First-principles data

When monoclinic HfAl2F8 (C2/m, no. 12) is calculated with LDA, the hole mass (harmonic mean over directions) is 2.004 m_e.

When orthorhombic CaIrAl2 (Cmcm, no. 63) is calculated with r2SCAN, the states at Fermi level with spin-orbit coupling is 0.43 per eV per atom and the cohesive energy with spin-orbit coupling is 4.67 eV/atom.

When NbPdAu (Pnma) is calculated with r2SCAN, the quadrupole coupling size (Pd) is 48.2 MHz and the highest NQR line (Pd) is 14.3 MHz.

When Al on Hf's site next to Zr on Hf's site in monoclinic HfO2 (P21/c) is calculated with HSE06 (remark: the host may rearrange around Al_Hf–Zr_Hf(+1)), the net spin moment (charge +1) is 2 μB.

When cubic TiFeNiAl (F-43m, no. 216) is calculated with r2SCAN, the volume is 12.5 Å³ per atom.

We ran r²SCAN+U on monoclinic Ca2MnIrO6 (C2/m, no. 12) and found that its mean Bader charge (Ca) is 1.61 e, its mean Bader charge (Mn) is 1.93 e, its mean Bader charge (Ir) is 1.89 e and its mean Bader charge (O) is -1.17 e.

When orthorhombic TiCoP (Pnma, no. 62) is calculated with r2SCAN, the bulk modulus is 226 GPa.

When B4C (Cm) is calculated with r²SCAN0, the static dielectric constant is 7.3. When B4C (rhombohedral, R-3m) is measured, the static permittivity is 10.

When delta-Pd2Al3 (P-3m1, no. 164) is calculated with LDA, the lowest optical phonon at the zone centre (negative if imaginary) is 149.2 cm⁻¹.

We ran r2SCAN on Ta2Ni3Al (P63/mmc) and found that its colour CIELAB (L*) is 81, its colour CIELAB (a*) is -1, its colour CIELAB (b*) is -1 and its colour CIELAB (C*) is 1.

We ran r²SCAN+rVV10 with HSE06 band edges on silicon at the gallium position in cubic ordered GaSb0.75As0.25 (P-43m, no. 215) (at the allowed chemical potentials that minimize its formation energy) (remark: further charges may be stable) and found that its formation energy with Fermi level at valence band top (charge +1) is 0.33 eV and its formation energy with Fermi level at valence band top (charge 0) is 0.78 eV.

When orthorhombic ordered LaIn0.5Ga1.5 (Fmmm, no. 69) is calculated with r2SCAN, the calculated band gap is 0.00 eV.

We ran r²SCAN+rVV10 on melt-quenched amorphous In2O3–ZnO–Al2O3 (71.2 mol% In2O3, 19.8 mol% ZnO, 9 mol% Al2O3) (remark: a learned potential made the glass; this method failed its lab check; its conductivities tend to be low) and found that its Allen-Feldman thermal conductivity (600 K) is 0.869 W/(m K).

When a vacant sulfur site in tetragonal Ga2TeS2 (I41md, no. 109) is calculated with r²SCAN+rVV10 with HSE06 band edges, the transition level above valence band (+2/0) is 0.44 eV, the transition level below conduction band (+2/0) is 2.57 eV, the transition level above valence band (0/-1) is 1.96 eV, the transition level below conduction band (0/-1) is 1.06 eV, the transition level above valence band (-1/-2) is 2.13 eV and the transition level below conduction band (-1/-2) is 0.88 eV.

We ran r2SCAN on orthorhombic MoFeSi (Pnma, no. 62) and found that its bulk modulus is 207 GPa.

We ran HSE06 on triclinic C12H9BrN2O (P-1, no. 2) and found that its calculated least direct gap is 3.56 eV and its calculated band gap with spin-orbit coupling is 3.53 eV.